Calculated properties

| Compound | Space group | Case | Functional | Result |
|---|---|---|---|---|
| SrBiVO5 | P-1 | electrons | HSE06 with spin–orbit coupling | 900 K Seebeck coefficient when doped to 1e+18 carriers per cubic centimeter -764 μV K⁻¹; 900 K Seebeck coefficient when doped to 1e+19 carriers per cubic centimeter -566 μV K⁻¹; 900 K Seebeck coefficient when doped to 1e+20 carriers per cubic centimeter -367 μV K⁻¹; 900 K Seebeck coefficient when doped to 1e+21 carriers per cubic centimeter -166 μV K⁻¹ |
| NaLi2BP2O8 | P-1, #2 | electrons | r2SCAN with spin–orbit coupling | 900 K Seebeck coefficient when doped to 1e+18 carriers per cubic centimeter -565 μV K⁻¹; 900 K Seebeck coefficient when doped to 1e+19 carriers per cubic centimeter -368 μV K⁻¹; 900 K Seebeck coefficient when doped to 1e+20 carriers per cubic centimeter -182 μV K⁻¹ |
| Ag2SnTe2Se | Cmc21, #36 | holes | HSE06 with spin–orbit coupling | 900 K Seebeck coefficient when doped to 1e+18 carriers per cubic centimeter -149 μV K⁻¹; 900 K Seebeck coefficient when doped to 1e+19 carriers per cubic centimeter 199 μV K⁻¹; 900 K Seebeck coefficient when doped to 1e+20 carriers per cubic centimeter 273 μV K⁻¹; 900 K Seebeck coefficient when doped to 1e+21 carriers per cubic centimeter 104 μV K⁻¹ |
| RbSb2(PO4)(SO4)2 | P-1, #2 | electrons | r2SCAN with spin–orbit coupling | 900 K Seebeck coefficient when doped to 1e+18 carriers per cubic centimeter -716 μV K⁻¹; 900 K Seebeck coefficient when doped to 1e+19 carriers per cubic centimeter -518 μV K⁻¹; 900 K Seebeck coefficient when doped to 1e+20 carriers per cubic centimeter -320 μV K⁻¹; 900 K Seebeck coefficient when doped to 1e+21 carriers per cubic centimeter -128 μV K⁻¹ |